With r2SCAN, we obtain for Sc<sub>2</sub>Rh<sub>5</sub>B<sub>4</sub> [Fmmm, No. 69] a volume of the unit cell (Z = 4) of 562.3 Å³ and a volume per atom of 12.78 Å³. Calculations on CaCu<sub>6</sub>Si<sub>2</sub> [P4/mmm, No. 123] with PET-OMAD-S (machine-learned potential) yield a cell volume V of 124.5 Å³ and a number of atoms in the cell of 9. Calculations on Ti<sub>2</sub>Mo<sub>2</sub>C<sub>3</sub> [C2/m, No. 12] with r2SCAN yield a unit cell volume of 160.4 Å³ and a number of formula units Z of 2. Calculations on ScSbSe<sub>3</sub> [P2<sub>1</sub>/m, No. 11] with PET-OMat-S (machine-learned potential) yield a conventional cell volume (10 atoms) of 284.1 Å³. With LDA, we obtain for TiWAl [I4mm, No. 107] a cell volume V of 91.32 Å³ and a number of atoms in the cell of 6. With r2SCAN, we obtain for CuGaSeS [I212121] a conventional cell volume of 322.2 Å³, a number of formula units Z of 4 and a volume per atom of 20.14 Å³. Calculations on Sr<sub>2</sub>NCl [R-3m, No. 166] with LDA yield a conventional cell volume (hexagonal axes) of 259.1 Å³ and a number of atoms in the cell of 12. Calculations on ZrTa<sub>2</sub>Al<sub>4</sub> [I4/mmm, No. 139] with r2SCAN yield a cell volume V of 243.9 Å³, a number of formula units Z of 2 and a volume per atom of 17.42 Å³. With SOGGA, we obtain for K2Li2HfSe4 [C2/m] a unit-cell volume of 419.2 Å³ and a number of formula units Z of 2. Calculations on triclinic MgSSeTe2Tl2 [P1] with r2SCAN yield a conventional cell volume of 228.7 Å³ and a number of formula units Z of 1. With r2SCAN+U, we obtain for Rb16NiFe15F48 [Fmmm] a unit cell volume of 4643 Å³, a number of atoms in the cell of 320 and a volume per atom of 14.51 Å³. Calculations on La<sub>2</sub>PdAl [P4/mmm, No. 123] with OFR2 yield a unit cell volume (Z = 1) of 100.7 Å³. With PET-OMat-S (machine-learned potential), we obtain for LaHgSi [P63/mmc] a volume of the conventional unit cell (Z = 2) of 149.8 Å³. With r2SCAN+U+rVV10, we obtain for CoMoBr<sub>6</sub> [P1, No. 1] a unit cell volume of 224.5 Å³ and a number of atoms in the cell of 8. Calculations on Sr<sub>2</sub>HfZrO<sub>6</sub> [Fm-3m, No. 225] with PBE yield a conventional cell volume of 576.5 Å³ and a number of formula units Z of 4. Calculations on Ta<sub>2</sub>Nb<sub>3</sub>Ti<sub>2</sub> [R-3m, No. 166] with HISS yield a unit cell volume (hexagonal axes, 21 atoms) of 371.9 Å³ and a volume per atom of 17.71 Å³.